We ran DFT (r2SCAN) on Y$_{5}$Ge$_{2}$O$_{12}$ [C2/m, #12] and found that its elastic modulus c$_{11}$ is 296 GPa, its elastic modulus c$_{12}$ is 129 GPa, its elastic modulus c$_{13}$ is 115 GPa, its elastic modulus c$_{22}$ is 291 GPa, its elastic modulus c$_{23}$ is 94.3 GPa and its elastic modulus c$_{33}$ is 256 GPa.

We ran DFT (r2SCAN) on Fe$_{2}$Ni$_{5}$Cu [P4/mmm, #123] and found that its maximum local moment m$_{max}$ is 3.19 μ_B, its volume magnetization μ$_{0M}$ is 1.29 T, its magnitude of the spin polarisation of the Fermi-level density of states is 49 % and its ferromagnetic stabilization energy relative to the lowest competing magnetic order is 74 meV per magnetic atom.

We ran DFT (r2SCAN) on Pt9InSb2 [P4/mmm] and found that its average volume of platinum atoms by Bader partitioning is 17.2 Å3, its average volume of indium atoms by Bader partitioning is 13.1 Å3 and its average volume of antimony atoms by Bader partitioning is 15.0 Å3.

When Dy$_{3}$NiAl$_{3}$Ge$_{2}$ [P$\bar{6}$2m, #189] is calculated with DFT (r2SCAN), the resistivity ρ at 300 K is 44.0 μΩ-cm.